Simulation summary

[r2SCAN+rVV10] C₂₀H₁₆N₂ (P2₁): V/N = 9.5 Å3/atom
[HSE06+SOC] PdV₂O₆ (C2/c): intrinsic thermopower at 900 K with a scattering rate proportional to the density of states = 332 uV/K
[r2SCAN] Sc₃Sb₂P (Fddd), 121Sb Mössbauer spectrum: average isomer shift relative to InSb = 1.17 mm/s
[r2SCAN] SiC, Ta migration by the interstitial mechanism, 4H, charge 0, unpaired electrons: 1 (remark: this method missed its lab check): Em in the (0 0 1) plane = 1.97 eV
[r2SCAN] Ir₄Ga₈B (I4₁/acd): 5d orbital population per Ir atom (occupied states) = 8.0, band center ε_5d − EF of occupied Ir states = -3.22 eV, 4s orbital population per Ga atom (occupied states) = 1.0, band center ε_4s − EF of occupied Ga states = -7.20 eV, 4p orbital population per Ga atom (occupied states) = 2.1, band center ε_4p − EF of occupied Ga states = -4.23 eV
[r2SCAN] Cd₃PbS₂Te₂ (R3m): ρ = 5.591 g/cm^3, mean distance to the closest neighbouring atom = 2.710 angstrom, unit cell dimension a = 4.359 angstrom, c = 46.77 angstrom, average of the 4 shortest interatomic distances from the Pb site = 3.053 angstrom
[r2SCAN+rVV10] Pt₂VSe₃ (P2₁/m): DOS at the Fermi level (SOC included) = 0.47 per eV per atom
[r2SCAN] Mg₆IrZn₅ (P2/m): unscreened Drude plasma energy = 5.44 eV, minimum unscreened ħω_p over polarizations = 4.21 eV, energy of the lowest-lying plasmon = 12.55 eV, plasmonic quality factor −ε1/ε2 at 633 nm = 1.0, absorptance averaged over the solar spectrum in the opaque limit = 22 %, T_lum (film thickness 10 nm) = 18 %
[r2SCAN] CeAgGe (P6₃mc), at T = 300 K: percentage ratio of third-order to harmonic forces under classical thermal sampling = 18, Γ_4ph as a percentage of Γ_total for heat-carrying phonons = 9, off-diagonal contribution to lattice thermal conductivity in percent = 3
[HSE06] CuAl₃TeS₄ (P1): calculated Eg^dir = 3.35 eV, calculated band gap in the presence of spin-orbit coupling = 3.17 eV
[r2SCAN with HSE06 band edges] Ga₃O₃(PO₄) (R3m), N_O, Wyck. 3a, frac. coords. 0 0 0.82, most defect-favoring growth limit: formation energy E_f of the defect with charge +1 for a Fermi level at the top of the valence band = 1.53 eV, formation energy E_f of the defect with charge 0 for a Fermi level at the top of the valence band = 2.79 eV, formation energy E_f of the defect with charge -1 for a Fermi level at the top of the valence band = 4.75 eV
[HSE06+SOC] K3AlF6 (Fm-3m), electrons: maximum S²σ/τ at room temperature = 3.1 ×10¹⁰ W/(m K² s), maximum S²σ/τ at 600 K = 8.7 ×10¹⁰ W/(m K² s), maximum S²σ/τ at 900 K = 16 ×10¹⁰ W/(m K² s)
[r2SCAN with HSE06 band edges] Li₂Pt(IO₃)₆ (P3), Li_Pt (remark: further charges may be stable): ZPL position for electron capture by a center of charge -2 = 2.03 eV, Franck–Condon shift for electron capture at charge -2 = 1.35 eV, mean energy of the phonons coupled to electron capture by a center of charge -2 = 46 meV, lower bound on the Huang–Rhys factor S for electron capture in charge state -2 = 29.4, classical CC-diagram barrier to nonradiative electron trapping by a defect of charge -2 = 0.08 eV
[r2SCAN] MoFeNi₂ (I4̄m2): dNN(Fe–Ni) = 2.56 angstrom, dNN(Mo–Fe) = 2.56 angstrom, dNN(Mo–Ni) = 2.56 angstrom
[SevenNet-l3i5 (machine-learned potential)] BaRh₂P₂ (I4/mmm) (remark: without LO-TO splitting): highest-frequency Γ mode without LO–TO splitting = 348 cm-1
[r2SCAN+SOC] K2NiF4-type calcium orthogermanate, conduction electrons: S at carrier concentration 1e+18 cm⁻³ and T = 900 K = -542 uV/K, S at carrier concentration 1e+19 cm⁻³ and T = 900 K = -345 uV/K, S at carrier concentration 1e+20 cm⁻³ and T = 900 K = -165 uV/K
[r2SCAN] Mg₂PdIn₅ (Cmcm): lightness (L*) = 93, a* = 0.00, b* value = 0.00, CIELAB chroma = 0.00
[r2SCAN] Ca₂TaIr₄Ge₃ (P4̄m2): absorptive part of the interband relative permittivity at 3 eV = 14, absorptive part of the interband relative permittivity at 5 eV = 8.9
[HSE06] Zr₂Au (I4/mcm): N(E) within ~0.2 eV of EF = 1.005 states/eV per atom
[r2SCAN] Y₄MgRu₂Cu (R3̄m): magnitude of e²qQ/h at the Ru site = 7.09 MHz, highest zero-field quadrupole resonance frequency of the Ru nuclei = 2.13 MHz, electric field gradient (EFG) Vzz at copper nuclei = 0.81 ×10²¹ V/m², asymmetry parameter η of the Cu EFG tensor = 0.00, magnitude of e²qQ/h at the Cu site = 4.31 MHz, highest zero-field quadrupole resonance frequency of the Cu nuclei = 2.15 MHz
[r2SCAN] YRuGa₃ (Pm3̄m): bare plasma frequency ωpl = 3.45 eV, vF,rms = 4.80 ×10⁵ m/s, ρ0 × λ = 21.4 ×10⁻¹⁶ Ω m²
[r2SCAN shifted to the HSE06 gap] SrPbCdO₄ (P2/m): RI (long-wavelength limit) = 2.15, ion-clamped dielectric constant = 4.63, index of refraction at 589 nm = 2.29, double refraction at long wavelengths = 0.022, birefringence at a wavelength of 589 nm = 0.051, optical absorption edge at 1 μm⁻¹ (direct transitions only) = 2.50 eV
[PET-OMAD-S (machine-learned potential)] HfZr₃Ag₂ (P4mm): lowest optical phonon frequency at Γ (imaginary shown as negative) = 65.97 cm-1
[r2SCAN] CrCo₂Os (Cmcm): 3d-projected local density of states at the Fermi level per eV per chromium atom = 0.49, 3d-projected local density of states at the Fermi level per eV per cobalt atom = 0.45, 5d-projected local density of states at the Fermi level per eV per osmium atom = 0.51
[SCAN] Sc4PS4 (I4/m): N(E) within ~0.2 eV of EF = 0.278 states/eV per atom
[r2SCAN+rVV10] CsGd₂CuS₄ (Cmcm): 5p orbital population per Cs atom (occupied states) = 6.0, occupied Cs 5p band center relative to the valence band maximum = -8.04 eV, 5d orbital population per Gd atom (occupied states) = 1.8, 4f orbital population per Gd atom (occupied states) = 7.1, occupied Gd 4f band center relative to the valence band maximum = -4.94 eV, 3d orbital population per Cu atom (occupied states) = 9.7
[r2SCAN+rVV10] MoSi₂(001)/SrSiO₃(111̄) junction (remark: this method failed a lab check: work of separation): work of separation per unit area = 0.86 J/m2
[r2SCAN shifted to the HSE06 gap] PbTa₄O₁₁ (R32): RI at 589 nm (polarization ⊥ c) = 2.27, refractive index along the c axis at 589 nm = 2.34
[r2SCAN with HSE06's shift] SiO₂–P₂O₅ glass (87 mol% SiO₂, 13 mol% P₂O₅) (remark: a learned potential made the glass): calculated Tauc gap = 7.883 eV, index of refraction at 633 nm = 1.489
[r2SCAN+rVV10] I-42d CdSnAs2(110) on I-42d CdSnP2(110) (remark: not checked against measurements): Ev(film) - Ev(substrate) = 0.29 eV, Ec(film) - Ec(substrate) = -0.53 eV
[HSE06+SOC] PbFCl-type calcium hydride chloride, conduction electrons: maximum S²σ/τ at room temperature = 3.5 ×10¹⁰ W/(m K² s), maximum S²σ/τ at 600 K = 10 ×10¹⁰ W/(m K² s), maximum S²σ/τ at 900 K = 23 ×10¹⁰ W/(m K² s)
[PBEsol] HfTiSn (I4mm): out-of-plane (c-axis) ρλ product = 15.51 10⁻¹⁶ Ω m²